Crystal & Space group & Case & Method & Remark & Result \\
\hline
tetrabasic lead sulfate (Pb$_5$O$_4$(SO$_4$)) & - & O-site F (F$_\text{O}$), crystallographic site 4e, x/a = 0.14, y/b = 0.67, z/c = 0.21 & r²SCAN with HSE06 band edges & - & number of unpaired electrons per defect of charge +1 0.00; number of unpaired electrons per defect of charge 0 1; number of unpaired electrons per defect of charge -1 0.00 \\
monoclinic BiMgVO$_5$ & No. 14 & O-site N (N$_\text{O}$), crystallographic site 4e, x/a = 0.3, y/b = 0.57, z/c = 0.83 & r²SCAN with HSE06 band edges & - & number of unpaired electrons per defect of charge +2 1; number of unpaired electrons per defect of charge 0 1; number of unpaired electrons per defect of charge -1 0.00 \\
moganite (SiO$_2$) & - & native Si interstitial (Si$_\text{i}$) & r²SCAN with HSE06 band edges & further charges may be stable & number of unpaired electrons per defect of charge +4 0.00; number of unpaired electrons per defect of charge +2 0.00; number of unpaired electrons per defect of charge 0 0.00; number of unpaired electrons per defect of charge -1 1; number of unpaired electrons per defect of charge -2 0.00 \\
monoclinic NaVO$_2$F$_2$ & No. 4 & O-site N (N$_\text{O}$), Wyck. 2a, frac. coords. 0.41 0.51 0.86 & r²SCAN with HSE06 band edges & further charges may be stable & number of unpaired electrons per defect of charge +3 0.00; number of unpaired electrons per defect of charge +2 1; number of unpaired electrons per defect of charge +1 0.00 \\
vysotskite (PdS) & P42/m & N on S's site & r²SCAN with HSE06 band edges & - & number of unpaired electrons per defect of charge 0 1; number of unpaired electrons per defect of charge -1 0.00 \\
monoclinic Ba$_5$SnTe$_6$ & No. 12 & Ba vacancy (V$_\text{Ba}$), Wyck. 2a, frac. coords. 0 0 0 & r²SCAN+rVV10 with HSE06 band edges & further charges may be stable & number of unpaired electrons per defect of charge +4 0.00; number of unpaired electrons per defect of charge +2 0.00; number of unpaired electrons per defect of charge -1 1; number of unpaired electrons per defect of charge -2 0.00 \\
half-Heusler TiCoSb & F-43m & Ti vacancy & r²SCAN with HSE06 band edges & - & number of unpaired electrons per defect of charge -1 3; number of unpaired electrons per defect of charge -3 1; number of unpaired electrons per defect of charge -4 0.00 \\
orthorhombic Mg$_3$SeS$_2$ & No. 71 & Mg-site Al (Al$_\text{Mg}$), 4i position, fractional coordinates 0, 0, 0.33 & r²SCAN with HSE06 band edges & further charges may be stable & number of unpaired electrons per defect of charge +1 0.00; number of unpaired electrons per defect of charge 0 1 \\
KCa4(BO3)3 & Ama2 & Ba on K's site & r²SCAN with HSE06 band edges & - & number of unpaired electrons per defect of charge +1 0.00; number of unpaired electrons per defect of charge 0 1; number of unpaired electrons per defect of charge -1 0.00; number of unpaired electrons per defect of charge -2 1; number of unpaired electrons per defect of charge -3 0.00 \\
tetragonal KNa$_2$O(OH) & No. 107 & O-site C (C$_\text{O}$), Wyck. 2a, frac. coords. 0 0 0.36 & r²SCAN with HSE06 band edges & - & number of unpaired electrons per defect of charge +2 0.00; number of unpaired electrons per defect of charge +1 1; number of unpaired electrons per defect of charge -1 1 \\
monoclinic CaH$_2$P$_2$O$_7$ & No. 15 & Ca-site Mg (Mg$_\text{Ca}$) & r²SCAN with HSE06 band edges & - & number of unpaired electrons per defect of charge +1 1; number of unpaired electrons per defect of charge 0 0.00 \\
monoclinic K$_2$ZrGe$_2$O$_7$ & No. 15 & O-site N (N$_\text{O}$), crystallographic site 4e, x/a = 0, y/b = 0.14, z/c = 0.25 & r²SCAN with HSE06 band edges & further charges may be stable & number of unpaired electrons per defect of charge +3 0.00; number of unpaired electrons per defect of charge 0 1; number of unpaired electrons per defect of charge -1 0.00 \\